Computed values

Within BEEF-vdW, titanium molybdenum germanide (TiMoGe$_4$) (Pmn2$_1$) (remark: doubtful: it includes the strain energy of another functional's geometry) is found to have an enthalpy of mixing ΔH$_{mix}$ from the Pnma end members TiGe$_2$ and MoGe$_2$ of 48.71 meV per atom.